Computed values

Compound; Symmetry; System; Theory; Remark; Result
NiPdScZn; F4̄3m; -; DFT-r2SCAN; -; "electrons per atom (filled shells, Sc 3d) 2.0; band centre from the Fermi level (filled shells, Sc 3d) -2.57 eV; electrons per atom (filled shells, Ni 3d) 9.0; band centre from the Fermi level (filled shells, Ni 3d) -1.74 eV; electrons per atom (filled shells, Pd 4d) 9.4; band centre from the Fermi level (filled shells, Pd 4d) -3.72 eV"
AlY₃; Pm3̄m; -; DFT-r2SCAN; -; bulk modulus 48 GPa
Hf₂LaSn; Cmcm; Mössbauer hyperfine parameters of 119Sn; DFT-r2SCAN; -; "isomer shift against CaSnO3 or SnO2 (Sn) 1.79 mm/s; quadrupole splitting (Sn) -0.13 mm/s; field gradient Vzz (Sn) 1.52 ×10²¹ V/m²; field gradient's asymmetry (Sn) 0.04"
film of crystalline Ta₃AlN₄ on a-ZrO₂, with 7 O/nm² at the interface; -; -; DFT-r2SCAN; a learned potential made the glass; work function of the parted electrode 6.050 eV
Ba₆In₂N; Fm3̄m; -; DFT-r2SCAN; -; net moment 0.31 μB per atom
Cd₂CuGaTe₄; I4̄2m; -; HSE06 with spin–orbit coupling; -; "undoped conductivity over relaxation time (a, 600 K) 6.6e-05 ×10¹⁸ per Ω m s; undoped conductivity over relaxation time (a, 900 K) 0.0044 ×10¹⁸ per Ω m s; undoped conductivity over relaxation time (c, 600 K) 5.8e-05 ×10¹⁸ per Ω m s; undoped conductivity over relaxation time (c, 900 K) 0.0038 ×10¹⁸ per Ω m s"
Al₆MgSc₅; Immm; -; DFT-r2SCAN; -; "interband ε2 (3 eV) 15; interband ε2 (5 eV) 8.3"
(100) Ge₂NbTa₂ surface; P4/mbm; film thickness 10.2 Å; DFT-r2SCAN; -; density of states within about 0.2 eV of the Fermi level 0.551 states/eV per atom